First-principles data

Compound & Symmetry & Theory & Result \\
\hline
Ge2Si3 & #160 & Tersoff (force field) & unit-cell volume (hexagonal axes) 630.5 Å³; number of atoms in the cell 30 \\
LiLa2OsO6 & #148 & DFT (r2SCAN) & unit-cell volume (hexagonal axes, 30 atoms) 366.9 Å³; volume per atom 12.23 Å³ \\
LaAgTiO4 & #129 & hybrid DFT (HSE06) & volume of the conventional unit cell (14 atoms) 186.9 Å³ \\
C16H22Br6F2N2Pb & #2 & BEEF-vdW & unit cell volume 684.4 Å³; number of formula units Z 1; volume per atom 13.97 Å³ \\
Hf3TaCu4 & P4/mmm & DFT (r2SCAN) & volume of the conventional unit cell 129.1 Å³; number of formula units Z 1 \\
Li2Ge5 & P4/mbm & DFT (r2SCAN) & unit cell volume (Z = 2) 231.2 Å³; volume per atom 16.52 Å³ \\
InGa3N4 & Pmn21 & DFT (PBEsol) & cell volume V 196.7 Å³; number of formula units Z 2; volume per atom 12.29 Å³ \\
NbRu2Al3 & #123 & PET-OMat-S (machine-learned potential) & volume of the conventional unit cell (Z = 1) 88.29 Å³; volume per atom 14.72 Å³ \\
TlCl3 & #58 & r²SCAN+rVV10 & volume of the unit cell (Z = 4) 420.2 Å³; volume per atom 26.26 Å³ \\
Ba3Ga4Sn2 & #12 & SevenNet-l3i5 (machine-learned potential) & cell volume V (Z = 2) 569.2 Å³ \\
Li4Fe3MoO8 & #160 & hybrid DFT (HSE06) & volume of the unit cell (hexagonal axes) 435.4 Å³; number of formula units Z 3; volume per atom 9.070 Å³ \\
Sr3Au2Al3 & #63 & DFT (r2SCAN) & cell volume V 857.0 Å³; number of formula units Z 4 \\
HfTiO4 & #164 & DFT (PBE) & cell volume V 328.8 Å³; number of atoms in the cell 12; volume per atom 27.40 Å³ \\
K2Mg2SbAs & #74 & DFT-LDA & cell volume 664.4 Å³; number of formula units Z 4 \\
B3 AlAs & - & DFT-LDA & unit-cell volume 179.0 Å³; number of formula units Z 4; volume per atom 22.38 Å³ \\
LiOH·H2O & #12 & optB86b-vdW & unit cell volume (Z = 4) 182.2 Å³ \\